Computed values

With r²SCAN, we obtain for MgCd₂S₃ (Imm2) an avg. Bader vol. (Mg) of 6.4 Å^3, an avg. Bader vol. (Cd) of 20.6 Å^3 and an avg. Bader vol. (S) of 33.0 Å^3.
Calculations on LiRaLaTeO6 (F-43m) with r²SCAN yield an avg. Bader vol. (Li) of 3.0 Å^3, an avg. Bader vol. (Ra) of 22.5 Å^3, an avg. Bader vol. (La) of 19.6 Å^3, an avg. Bader vol. (Te) of 8.1 Å^3 and an avg. Bader vol. (O) of 13.2 Å^3.
With r2SCAN+U, we obtain for CaFeCmO₄ (Cmc2₁) an avg. Bader vol. (Ca) of 11.9 Å^3, an avg. Bader vol. (Fe) of 7.1 Å^3, an average Bader volume of Cm of 17.2 Å^3 and an avg. Bader vol. (O) of 13.3 Å^3.
Calculations on La₄Ni₃Pd (Pmm2) with r²SCAN yield an avg. Bader vol. (La) of 23.9 Å^3, an avg. Bader vol. (Ni) of 21.9 Å^3 and an avg. Bader vol. (Pd) of 26.4 Å^3.
Calculations on La₁₂Fe₆Ge (Im3̄) with r²SCAN yield an avg. Bader vol. (La) of 29.1 Å^3, an avg. Bader vol. (Fe) of 24.1 Å^3 and an avg. Bader vol. (Ge) of 41.4 Å^3.
With r2SCAN+rVV10, we obtain for C₁₂H₉Cl₄NO (P1̄) an avg. Bader vol. (C) of 10.0 Å^3, an avg. Bader vol. (H) of 5.3 Å^3, an avg. Bader vol. (O) of 15.9 Å^3, an avg. Bader vol. (N) of 14.5 Å^3 and an avg. Bader vol. (Cl) of 29.0 Å^3.
With r2SCAN+rVV10, we obtain for K₂Ag₂Te₃ (Cmcm) an avg. Bader vol. (K) of 21.4 Å^3, an avg. Bader vol. (Ag) of 22.0 Å^3 and an avg. Bader vol. (Te) of 42.9 Å^3.
With r²SCAN, we obtain for YCoAg (Cmcm) an avg. Bader vol. (Y) of 15.7 Å^3, an avg. Bader vol. (Co) of 18.7 Å^3 and an avg. Bader vol. (Ag) of 24.6 Å^3.
Calculations on Ba2FePtO6 (Fm-3m) with r2SCAN+U yield an avg. Bader vol. (Ba) of 20.6 Å^3, an avg. Bader vol. (Fe) of 7.5 Å^3, an avg. Bader vol. (Pt) of 11.5 Å^3 and an avg. Bader vol. (O) of 11.7 Å^3.
Calculations on Ni8RhIr2 (C2/m) with r²SCAN yield an avg. Bader vol. (Ni) of 10.3 Å^3, an avg. Bader vol. (Rh) of 14.6 Å^3 and an avg. Bader vol. (Ir) of 15.6 Å^3.
With r²SCAN, we obtain for Rh2AuIn (Fm-3m) an avg. Bader vol. (Rh) of 16.2 Å^3, an avg. Bader vol. (Au) of 17.6 Å^3 and an avg. Bader vol. (In) of 14.4 Å^3.
Calculations on Ca₅Bi₃F (I4/mcm) with r2SCAN+rVV10 yield an avg. Bader vol. (Ca) of 15.6 Å^3, an avg. Bader vol. (Bi) of 54.7 Å^3 and an avg. Bader vol. (F) of 15.8 Å^3.
With r²SCAN, we obtain for IrCuZnGa (F4̄3m) an avg. Bader vol. (Ir) of 19.9 Å^3, an avg. Bader vol. (Cu) of 11.5 Å^3, an avg. Bader vol. (Zn) of 10.6 Å^3 and an avg. Bader vol. (Ga) of 11.4 Å^3.
Calculations on KNa₄SnSb₃ (P2₁/c) with r2SCAN+rVV10 yield an avg. Bader vol. (K) of 22.6 Å^3, an avg. Bader vol. (Na) of 11.5 Å^3, an avg. Bader vol. (Sn) of 29.4 Å^3 and an avg. Bader vol. (Sb) of 59.1 Å^3.
With r2SCAN+rVV10, we obtain for AuSn2As3 (Cc) an avg. Bader vol. (Au) of 27.7 Å^3, an avg. Bader vol. (Sn) of 25.7 Å^3 and an avg. Bader vol. (As) of 27.9 Å^3.
With r2SCAN+rVV10, we obtain for C16H14N4S2 (Pc) an avg. Bader vol. (C) of 9.9 Å^3, an avg. Bader vol. (H) of 6.2 Å^3, an avg. Bader vol. (N) of 16.6 Å^3 and an avg. Bader vol. (S) of 25.5 Å^3.
Calculations on LaSc₆Zr₂ (P6̄m2) with r²SCAN yield an avg. Bader vol. (La) of 32.1 Å^3, an avg. Bader vol. (Sc) of 21.5 Å^3 and an avg. Bader vol. (Zr) of 34.4 Å^3.
With r²SCAN, we obtain for AgRhO3 (R-3) an avg. Bader vol. (Ag) of 16.1 Å^3, an avg. Bader vol. (Rh) of 10.6 Å^3 and an avg. Bader vol. (O) of 11.4 Å^3.
With r²SCAN, we obtain for FeIr₂ (P3̄m1) an avg. Bader vol. (Fe) of 10.1 Å^3 and an avg. Bader vol. (Ir) of 15.4 Å^3.
With r²SCAN, we obtain for KRhNp2S4 (Cmcm) an avg. Bader vol. (K) of 20.2 Å^3, an avg. Bader vol. (Rh) of 19.1 Å^3, an avg. Bader vol. (Np) of 20.1 Å^3 and an avg. Bader vol. (S) of 27.0 Å^3.
Calculations on Ra₄PoI₅ (Immm) with r2SCAN+rVV10 yield an avg. Bader vol. (Ra) of 35.8 Å^3, an avg. Bader vol. (Po) of 62.2 Å^3 and an avg. Bader vol. (I) of 57.7 Å^3.
Calculations on Cu₂CoTi₃(PO₄)₆ (P1) with r2SCAN+U yield an avg. Bader vol. (Cu) of 10.6 Å^3, an avg. Bader vol. (Co) of 8.8 Å^3, an avg. Bader vol. (Ti) of 6.8 Å^3, an avg. Bader vol. (P) of 2.8 Å^3 and an avg. Bader vol. (O) of 15.1 Å^3.
With r²SCAN, we obtain for SrMg3Zn2 (C2/m) an avg. Bader vol. (Sr) of 22.6 Å^3, an avg. Bader vol. (Mg) of 11.5 Å^3 and an avg. Bader vol. (Zn) of 44.0 Å^3.
Calculations on RbCeAgS3 (Cmcm) with r2SCAN+rVV10 yield an avg. Bader vol. (Rb) of 27.2 Å^3, an avg. Bader vol. (Ag) of 19.6 Å^3, an avg. Bader vol. (Ce) of 18.4 Å^3 and an avg. Bader vol. (S) of 30.1 Å^3.